DFT results

Formula, Symmetry, Case, Functional, Remark, Result, lab value
CoAg₂Cu₂, I4/mmm, +2% biaxial strain parallel to (001), PBEsol+DMFT, -, largest long-lived d-shell local moment in the paramagnetic state 1.364 μB; max. d-shell μ_inst 1.734 μB; effective mass enhancement 4.842, -
Cu₃AsSe₄, Pmn2₁, -, r2SCAN, -, unit-cell edge length a 7.813 Å; lattice parameter b 6.764 Å; c lattice constant 6.462 Å; calculated density 5.654 g/cm3; mean nearest-neighbor separation 2.387 Å; minimum distance between any two atoms 2.373 Å, Cu3AsSe4 (sphalerite): density 5.61 g/cm³ (experimental)
Ba₂InO₃Br, P4/nmm, -, GW (G₀W₀@r²SCAN), -, computed smallest valence-to-conduction band separation at the same k-point 4.31 eV; QP renormalization factor Z_VBM 0.77; quasiparticle weight at the conduction band minimum 0.83; computed energy gap including spin-orbit interaction 3.70 eV; computed Eg^dir (with SOC) 4.27 eV, -
NaSr2GaP3, C2/m, -, r2SCAN, -, Ga 4s orbital occupancy per atom 1.0; occupied Ga 4s band center relative to the valence band maximum -7.69 eV; Ga 4p orbital occupancy per atom 2.0; P 3p orbital occupancy per atom 4.4; occupied P 3p band center relative to the valence band maximum -2.33 eV, -
LaPd2P2, I4/mmm, -, r2SCAN, -, reflectance at 450 nm 44 %; reflectance at 550 nm 42 %; reflectance at 633 nm 44 %; reflectance at 650 nm 44 %, -
NiRhTe₄, P2/m, -, r²SCAN+rVV10, -, bulk layer spacing d 5.30 Å; shortest interlayer contact 3.44 Å, -
K₃IrBr₆, P2₁/c, -, r²SCAN+rVV10, -, atomic volume 31.2 A^3/atom, -
NiPdTe₄, P2/m, -, r²SCAN+rVV10, -, formation energy per atom -0.29 eV per atom, -
Li₃Ca₂TaSe₆, C2/m, -, r²SCAN + SOC, -, spin splitting of the valence band 0.00 meV; coefficient α of the SOC-induced valence-band spin splitting 0.00 eV Å; spin-orbit-induced spin splitting in the conduction band 0.00 meV; CB spin-splitting coefficient α 0.00 eV Å, -
CsUTe₆, Pnma, -, r²SCAN+rVV10, -, Cs 5p orbital occupancy per atom 6.0; occupied Cs 5p band center relative to the valence band maximum -8.85 eV; U 6d orbital occupancy per atom 2.7; U 5f orbital occupancy per atom 2.9; occupied U 5f band center relative to the valence band maximum -0.86 eV; Te 5s orbital occupancy per atom 1.8, -
2H-tungsten disulfide, P6₃/mmc, "Na interstitial, under the most favorable growth conditions for the defect", r²SCAN+rVV10 with HSE06 band edges, -, ΔEf(q = +1) with the Fermi energy at the VBM 0.17 eV; ΔEf(q = 0) with the Fermi energy at the VBM 1.68 eV, -
V(110) on top of tetragonal zirconia-structured ZrO₂(001), -, -, r²SCAN+rVV10, this method failed a lab check: a work of adhesion's change between two substrates, W_sep 2.99 J/m2; work of adhesion Wad (at most 2γ_metal) 2.99 J/m2; contact angle θ 89 deg, -